Simulation summary

formula, space group, case, theory, remark, result
orthorhombic SnSr2Sb2, Immm, -, PET-OMAD-S (machine-learned potential), -, VRH shear modulus G 22.42 GPa; E_Hill 56.69 GPa; ν (Hill average) 0.265; longitudinal sound velocity vl (polycrystalline) 3.510 km s⁻¹; polycrystalline shear wave velocity 1.986 km s⁻¹; elastic Debye temperature θD 208.4 K
Cd3Zn3SeSTe4, Pm, 1 + 1 superlattice, PET-MAD-S 1.6 (machine-learned potential), -, VRH shear modulus G 18.73 GPa; E_Hill 49.41 GPa; maximum zone-centre phonon frequency ω_max of the modelled cell 263.4 cm^-1; ν (Hill average) 0.319; longitudinal sound velocity vl (polycrystalline) 3.575 km s⁻¹; polycrystalline shear wave velocity 1.843 km s⁻¹
Na2O, Pnma, -, PET-OMAD-S (machine-learned potential), -, VRH shear modulus G 18.03 GPa; E_Hill 47.39 GPa; ν (Hill average) 0.314; longitudinal sound velocity vl (polycrystalline) 5.070 km s⁻¹; polycrystalline shear wave velocity 2.640 km s⁻¹; elastic Debye temperature θD 371.6 K
monoclinic SnSr3Li4SiN6, Cm, -, MACE-MPA-0 (machine-learned potential), -, VRH shear modulus G 41.87 GPa; E_Hill 105.8 GPa; ν (Hill average) 0.264; longitudinal sound velocity vl (polycrystalline) 5.559 km s⁻¹; polycrystalline shear wave velocity 3.148 km s⁻¹; elastic Debye temperature θD 436.0 K
tetragonal Co3Ru3NbTa, P4mm, -, PBEsol, -, VRH shear modulus G 134.9 GPa; E_Hill 348.8 GPa; single-crystal elastic constant C11 396.5 GPa; single-crystal elastic constant C12 219.9 GPa; single-crystal elastic constant C13 226.3 GPa; single-crystal elastic constant C33 390.7 GPa
CdZn4SeTe4, Imm2, -, Stillinger-Weber (force field), -, VRH shear modulus G 22.71 GPa; E_Hill 59.80 GPa; ν (Hill average) 0.317; longitudinal sound velocity vl (polycrystalline) 3.863 km s⁻¹; polycrystalline shear wave velocity 2.002 km s⁻¹; elastic Debye temperature θD 219.1 K
rhombohedral Al3In4NSb6, R3m, -, PET-OMat-S (machine-learned potential), -, VRH shear modulus G 10.32 GPa; E_Hill 28.68 GPa; single-crystal elastic constant C11 53.29 GPa; single-crystal elastic constant C12 46.06 GPa; single-crystal elastic constant C13 25.92 GPa; single-crystal elastic constant C33 86.24 GPa
rhombohedral LaCaS2, R-3m, -, PET-OMat-S (machine-learned potential), -, VRH shear modulus G 38.66 GPa; E_Hill 96.93 GPa; single-crystal elastic constant C11 115.4 GPa; single-crystal elastic constant C12 35.03 GPa; single-crystal elastic constant C13 47.62 GPa; single-crystal elastic constant C33 98.92 GPa
Ca4Mn4Sn3Ge, I4mm, -, MACE-MPA-0 (machine-learned potential), not the ground state, VRH shear modulus G 22.73 GPa; E_Hill 57.42 GPa; single-crystal elastic constant C11 72.15 GPa; single-crystal elastic constant C12 22.75 GPa; single-crystal elastic constant C13 29.17 GPa; single-crystal elastic constant C33 57.81 GPa
tetragonal ZnMg2BN3, I4/mmm, -, PET-OMAD-S (machine-learned potential), -, VRH shear modulus G 54.47 GPa; E_Hill 142.4 GPa; single-crystal elastic constant C11 188.4 GPa; single-crystal elastic constant C12 112.4 GPa; single-crystal elastic constant C13 64.20 GPa; single-crystal elastic constant C33 249.9 GPa
tetragonal Ag3La5, P4/mmm, -, MACE-MPA-0 (machine-learned potential), -, VRH shear modulus G 15.86 GPa; E_Hill 41.27 GPa; single-crystal elastic constant C11 54.52 GPa; single-crystal elastic constant C12 30.74 GPa; single-crystal elastic constant C13 25.93 GPa; single-crystal elastic constant C33 41.67 GPa
cubic CuCo4Zr, F-43m, -, SevenNet-l3i5 (machine-learned potential), -, VRH shear modulus G 38.77 GPa; E_Hill 107.5 GPa; single-crystal elastic constant C11 211.4 GPa; single-crystal elastic constant C12 131.8 GPa; single-crystal elastic constant C44 38.11 GPa; ν (Hill average) 0.387
monoclinic Li2GeO3 (lithium metagermanate), Cc, -, SevenNet-l3i5 (machine-learned potential), -, VRH shear modulus G 36.68 GPa; E_Hill 92.98 GPa; ν (Hill average) 0.267; longitudinal sound velocity vl (polycrystalline) 5.858 km s⁻¹; polycrystalline shear wave velocity 3.301 km s⁻¹; elastic Debye temperature θD 490.8 K
tetragonal Mg3BN3 (magnesium boron nitride), P4/mmm, -, PET-MAD-S 1.6 (machine-learned potential), -, VRH shear modulus G 54.33 GPa; E_Hill 141.3 GPa; single-crystal elastic constant C11 276.2 GPa; single-crystal elastic constant C12 25.33 GPa; single-crystal elastic constant C13 42.03 GPa; single-crystal elastic constant C33 294.4 GPa
rhombohedral RbICl2 (rubidium dichloroiodide), R-3m, -, PET-OMat-S (machine-learned potential), -, VRH shear modulus G 1.55 GPa; E_Hill 4.41 GPa; single-crystal elastic constant C11 11.43 GPa; single-crystal elastic constant C12 10.45 GPa; single-crystal elastic constant C13 7.48 GPa; single-crystal elastic constant C33 11.17 GPa
rhombohedral Ga5P2As2Sb, R3m, -, PBEsol, -, VRH shear modulus G 40.33 GPa; E_Hill 101.2 GPa; single-crystal elastic constant C11 127.0 GPa; single-crystal elastic constant C12 44.28 GPa; single-crystal elastic constant C13 33.92 GPa; single-crystal elastic constant C33 142.0 GPa
orthorhombic Ga3NPAs, Imm2, -, PBEsol, -, VRH shear modulus G 54.03 GPa; E_Hill 136.8 GPa; ν (Hill average) 0.266; empirical Vickers hardness estimate 8.159 GPa; longitudinal sound velocity vl (polycrystalline) 5.720 km s⁻¹; polycrystalline shear wave velocity 3.228 km s⁻¹
tetragonal Ni4PtRu2Mn, P4/mmm, -, SevenNet-0 (machine-learned potential), -, VRH shear modulus G 69.98 GPa; E_Hill 188.9 GPa; single-crystal elastic constant C11 296.0 GPa; single-crystal elastic constant C12 214.6 GPa; single-crystal elastic constant C13 176.6 GPa; single-crystal elastic constant C33 216.3 GPa
orthorhombic Ni3PdPtCo5, Amm2, -, PET-OMat-S (machine-learned potential), -, VRH shear modulus G 91.80 GPa; E_Hill 235.7 GPa; ν (Hill average) 0.284; longitudinal sound velocity vl (polycrystalline) 5.308 km s⁻¹; polycrystalline shear wave velocity 2.916 km s⁻¹; elastic Debye temperature θD 424.1 K
tetragonal Ba5Se4Te, I4/m, on the lattice of Sr5Se4Te, PET-OMat-S (machine-learned potential), -, VRH shear modulus G 24.68 GPa; E_Hill 65.87 GPa; single-crystal elastic constant C11 139.6 GPa; single-crystal elastic constant C12 41.53 GPa; single-crystal elastic constant C13 18.95 GPa; single-crystal elastic constant C33 159.5 GPa
WZrSTe3, P3m1, -, rev-vdW-DF2, -, VRH shear modulus G 21.16 GPa; E_Hill 52.93 GPa; single-crystal elastic constant C11 90.28 GPa; single-crystal elastic constant C12 28.54 GPa; single-crystal elastic constant C13 16.32 GPa; single-crystal elastic constant C33 42.09 GPa
tetragonal AgBGeO4, I-4, -, MACE-MPA-0+D3(BJ) (machine-learned potential), -, VRH shear modulus G 32.03 GPa; E_Hill 87.93 GPa; single-crystal elastic constant C11 182.7 GPa; single-crystal elastic constant C12 84.23 GPa; single-crystal elastic constant C13 94.11 GPa; single-crystal elastic constant C33 135.6 GPa
rhombohedral GaIn4P2Sb3, R3m, -, SevenNet-l3i5+D3(BJ) (machine-learned potential), -, VRH shear modulus G 17.54 GPa; E_Hill 46.80 GPa; single-crystal elastic constant C11 70.51 GPa; single-crystal elastic constant C12 33.65 GPa; single-crystal elastic constant C13 31.68 GPa; single-crystal elastic constant C33 91.12 GPa
tetragonal Ni5CoCr2, I4/mmm, -, PET-OMat-S (machine-learned potential), -, VRH shear modulus G 104.5 GPa; E_Hill 264.9 GPa; maximum zone-centre phonon frequency ω_max of the modelled cell 294.6 cm^-1; enthalpy of mixing ΔH_mix from the Pm-3m end members CrNi3 and CrCo3 13.13 meV per atom; ν (Hill average) 0.268; longitudinal sound velocity vl (polycrystalline) 6.181 km s⁻¹